Q: What does HSE03+SOC give for PdCd in P4/mmm?
A: The conventional cell volume is 34.25 Å³ and the number of atoms in the cell is 2.

Q: What does r2SCAN+rVV10 give for Ga₂SeS in P-3m1?
A: The conventional cell volume (8 atoms) is 184.4 Å³ and the volume per atom is 23.05 Å³.

Task: estimate the r2SCAN result for Al₁₂Hf in P6₃/m.
Answer: conventional cell volume 426.9 Å³, number of atoms in the cell 26 and volume per atom 16.42 Å³

Q: What does r2SCAN give for In3AlN2As2 in Pm?
A: The conventional cell volume is 177.5 Å³ and the number of atoms in the cell is 8.